Simulation summary

Q: What does PBE give for GaIn2N3 in Cm?
A: The volume of the conventional unit cell is 348.7 Å³ and the number of atoms in the cell is 24.

Q: What does PBEsol give for CoGeTi in Pnma?
A: The volume of the conventional unit cell (12 atoms) is 160.8 Å³ and the volume per atom is 13.40 Å³.

Q: What does PET-OMat-S (machine-learned potential) give for AuCu2In2NiZr2 in P-4m2?
A: The volume of the conventional unit cell is 137.7 Å³ and the number of formula units Z is 1.

Q: What does r2SCAN+rVV10 give for BCuGe2P4 in I-4?
A: The volume of the conventional unit cell is 268.8 Å³ and the number of atoms in the cell is 16.

Task: estimate the PET-MAD-S 1.6 (machine-learned potential) result for AuIrTi4 in P4/mmm.
Answer: volume of the conventional unit cell (6 atoms) 97.84 Å³ and volume per atom 16.31 Å³

Task: estimate the r2SCAN+rVV10 result for Bi2Cl3O4P in P21/m.
Answer: volume of the conventional unit cell 386.2 Å³ and number of formula units Z 2

Task: estimate the CHGNet 0.3.0 (machine-learned potential) result for CdS2SeZn2 in I-4m2.
Answer: volume of the conventional unit cell (Z = 2) 280.2 Å³ and volume per atom 23.35 Å³

Q: What does r²SCAN give for CoMn3 in Cmcm?
A: The volume of the conventional unit cell is 205.9 Å³, the number of formula units Z is 4 and the volume per atom is 12.87 Å³.

Task: estimate the r²SCAN result for stannite CdCu2S4Sn.
Answer: volume of the conventional unit cell (Z = 2) 339.1 Å³

Task: estimate the PBEsol result for NaCl-type AsZr.
Answer: volume of the conventional unit cell (Z = 4) 157.7 Å³

Q: What does r²SCAN give for GeMo4O16Sn3 in Pm?
A: The volume of the conventional unit cell is 421.4 Å³ and the number of atoms in the cell is 24.

Q: What does PBE give for HfRuN2 in P-3m1?
A: The volume of the conventional unit cell is 44.28 Å³, the number of atoms in the cell is 4 and the volume per atom is 11.07 Å³.